AgInSe4Si (#82) / r2SCAN+rVV10 / mean on site force constant (Ag): 49 N/m / mean on site force constant (In): 134 N/m / mean on site force constant (Si): 239 N/m / mean on site force constant (Se): 133 N/m
AuCl4Li (#15) / r2SCAN / energy above hull: 0.0 meV/atom / cohesive energy: 2.71 eV/atom / density: 3.80 g/cm³ / formation energy with spin-orbit coupling: -1.023 eV/atom
O7Sc2Si2 (#14), (010) facet / G0W0 from r2SCAN, with the vacuum from r2SCAN / surface ionisation energy by G0W0: 9.59 eV / surface electron affinity by G0W0: 1.53 eV
NdNi9Si2 (#141) / r2SCAN / formation energy: -0.44 eV per atom